Calculated properties

Formula; Symmetry; Theory; Result
In2AlP2As; Cm; PET-OMAD-S (machine-learned potential); "shear modulus (Hill average) 31.31 GPa; Young's modulus (Hill average) 80.98 GPa; highest zone-centre vibration of the computed cell 406.0 cm⁻¹"
HfS4Sn; I-4; PET-OMAD-S (machine-learned potential); "shear modulus (Hill average) 7.32 GPa; Young's modulus (Hill average) 18.31 GPa; elastic constant C11 19.70 GPa; elastic constant C12 2.79 GPa; elastic constant C13 12.66 GPa; elastic constant C33 25.22 GPa"
ordered TaAs0.75P0.25; C2; DFT (PBEsol); "shear modulus (Hill average) 110.7 GPa; Young's modulus (Hill average) 280.0 GPa; highest zone-centre vibration of the computed cell 365.4 cm⁻¹; energy of mixing from TaP and TaAs in the I41md structure 11.36 meV/atom; Poisson's ratio (Hill average) 0.265; longitudinal speed of sound in a polycrystal 5.324 km/s"
ordered Cs0.75Na0.25Cl; Pm-3m; DFT-LDA; "shear modulus (Hill average) 8.03 GPa; Young's modulus (Hill average) 21.28 GPa; highest zone-centre vibration of the computed cell 148.2 cm⁻¹; Poisson's ratio (Hill average) 0.325; longitudinal speed of sound in a polycrystal 3.062 km/s; transverse speed of sound in a polycrystal 1.559 km/s"